When CrCs₂F₆Na (space group Fm-3m, cubic) is calculated with PBEsol, the maximum spin magnetic moment on a single atom is 2.694 μB.